Simulation summary

Within r²SCAN with HSE06 band edges, O on As's site in Be2SnGeAs4 (space group I-4) is found to have a ZPL energy for electron capture by the 0 charge state of 0.98 eV, a relaxation energy for electron capture in charge state 0 of 0.56 eV, a mean phonon energy ħω for electron capture at q = 0 of 23 meV, a lower limit on the Huang–Rhys factor for electron capture by a center of charge 0 of 23.8, a classical activation energy for non-radiative electron capture by a centre of charge 0 of 0.08 eV and a luminescence band maximum for radiative capture of an electron by the defect with charge 0 of 0.42 eV.
Within r²SCAN, orthorhombic Cs2AgCl (space group Cmcm, no. 63) is found to have a frequency of the lowest Γ-point optical mode (negative values denote imaginary frequencies) of 16.23 cm⁻¹.
tetragonal NiPd3Se4 (space group P42/m, no. 84) was studied in r²SCAN, where its Drude plasma frequency equals 0.38 eV, its Fermi-surface rms average of vF equals 1.80 ×10⁵ m/s, its product of resistivity and mean free path equals 708 ×10⁻¹⁶ Ω m², its ħω_p,min equals 0.32 eV, its maximum plasma frequency equals 0.41 eV and its resistivity scaling figure of merit ρλ for the best axis equals 660 ×10⁻¹⁶ Ω m².
Within HSE06 + spin-orbit coupling, conduction electrons in orthorhombic silver metagermanate (space group Cmc21, no. 36) is found to have a maximum PF/τ at 300 K of 2.5 ×10¹⁰ W/(m K² s), a maximum PF/τ at 600 K of 6.9 ×10¹⁰ W/(m K² s) and a maximum PF/τ at 900 K of 13 ×10¹⁰ W/(m K² s).
rhombohedral LaMg2Au4Al (space group R-3m, no. 166) was studied in r²SCAN, where its interband imaginary permittivity ε″ at 3 eV equals 8.1 and its interband imaginary permittivity ε″ at 5 eV equals 5.0.
Within r²SCAN, trigonal K2LiCoH6 (space group P-3m1, no. 164) is found to have a principal EFG component Vzz at the K site of 2.50 ×10²¹ V/m², an EFG asymmetry parameter η at the K site of 0.00, an absolute value of eQV_zz/h at the potassium nucleus of 3.65 MHz, a highest-frequency K NQR line of 1.82 MHz, a principal EFG component Vzz at the Li site of -0.34 ×10²¹ V/m² and an EFG asymmetry parameter η at the Li site of 0.00.
hexagonal TmPt2Sn (space group P63/mmc, no. 194) was studied in r²SCAN, where its Drude plasma frequency equals 4.80 eV, its Fermi-surface rms average of vF equals 6.42 ×10⁵ m/s, its product of resistivity and mean free path equals 14.7 ×10⁻¹⁶ Ω m², its ħω_p,min equals 3.22 eV, its maximum plasma frequency equals 5.42 eV and its resistivity scaling figure of merit ρλ for the best axis equals 12.1 ×10⁻¹⁶ Ω m².
Within HSE06, Ca6HfO8 (space group Fmmm) is found to have a volume of 14.1 Å³ per atom.
rhombohedral Rb3Na3MnBr8 (space group R-3m, no. 166) was studied in HSE06, where its maximum absolute local magnetic moment on Mn (atomic-sphere integration) equals 4.60 μ_B.
Within HSE06 + spin-orbit coupling, valence-band holes in monoclinic RhTeCl (space group C2/m, no. 12) is found to have a Seebeck coefficient at 900 K and a carrier concentration of 1e+18 cm⁻³ of 776 uV/K, a Seebeck coefficient at 900 K and a carrier concentration of 1e+19 cm⁻³ of 580 uV/K, a Seebeck coefficient at 900 K and a carrier concentration of 1e+20 cm⁻³ of 383 uV/K and a Seebeck coefficient at 900 K and a carrier concentration of 1e+21 cm⁻³ of 194 uV/K.
tetragonal FeNiAu2 (space group P4mm, no. 99) was studied in r²SCAN, where its Fe 3d electron count per atom (filled states) equals 6.6, its occupied Fe 3d band center relative to the Fermi level equals -3.59 eV, its Ni 3d electron count per atom (filled states) equals 8.9, its occupied Ni 3d band center relative to the Fermi level equals -2.08 eV, its Au 5d electron count per atom (filled states) equals 9.7 and its occupied Au 5d band center relative to the Fermi level equals -4.69 eV.
Within r²SCAN, hexagonal Tb12Os5C15 (space group P-62m, no. 189) is found to have a Tb 5d electron count per atom (filled states) of 2.0, an occupied Tb 5d band center relative to the Fermi level of -3.28 eV, an Os 5d electron count per atom (filled states) of 6.6, an occupied Os 5d band center relative to the Fermi level of -3.76 eV, a C 2p electron count per atom (filled states) of 3.2 and an occupied C 2p band center relative to the Fermi level of -4.03 eV.
Within r²SCAN+rVV10, monoclinic CdGa2Se2S2 (space group C2, no. 5) is found to have an E_hull of 3 meV/atom, a cohesive energy per atom of 3.49 eV per atom and a theoretical density of 4.70 g/cm³.
orthorhombic CsAuCmTe3 (space group Cmcm, no. 63) was studied in r²SCAN+rVV10, where its Cm-site μ_spin magnitude (incl. SO coupling) equals 6.62 μ_B.
tetragonal TiV2Mo (space group P4/mmm, no. 123) was studied in r²SCAN, where its density of states at the Fermi energy equals 1.08 per eV per atom.
LaFeCoP2 (space group I-4m2) was studied in r²SCAN (remark: without LO-TO splitting), where its top zone-centre optical mode equals 414 cm⁻¹.
Within r²SCAN+rVV10, monoclinic RbPbCuCl6 (space group C2, no. 5) is found to have an electron mass 9° off the ab-plane normal of 21 m₀ and an electron effective mass along b of 44 m₀.
S_B in rhombohedral AgBS2 (space group R3c, no. 161) was studied in r²SCAN with HSE06 band edges, where its unpaired electron number in the q = +1 state equals 0.00, its unpaired electron number in the q = 0 state equals 1 and its unpaired electron number in the q = -1 state equals 0.00.
Within HSE06, trigonal La2Au (space group P-3m1, no. 164) is found to have a theoretical band gap of 0.00 eV.
EuY2TaO7 (space group Cmcm) was studied in r²SCAN, where its E_hull equals 0.0 meV/atom, its cohesive energy per atom equals 7.06 eV per atom, its theoretical density equals 7.03 g/cm³ and its E_form (SOC) equals -3.584 eV per atom.
Within r²SCAN, monoclinic La6MgCo2 (space group C2/m, no. 12) is found to have a stiffness coefficient c46 of 0.7 GPa.
Within HSE06+D3, rhombohedral Sr2TeBr2 (space group R-3m, no. 166) (under uniaxial strain of +2.25% in the [0001] direction) is found to have a frequency of the lowest Γ-point optical mode (negative values denote imaginary frequencies) of 51.91 cm⁻¹.
triclinic SnTeS4 (space group P1, no. 1) was studied in evGW0@r²SCAN, where its theoretical band gap equals 1.91 eV.
rhombohedral CdGaPS (space group R3m, no. 160) (at a temperature of 600 K) was studied in r²SCAN, where its cutoff frequency for 50% of the phonon heat transport equals 48 cm⁻¹ and its cutoff frequency for 90% of the phonon heat transport equals 114 cm⁻¹.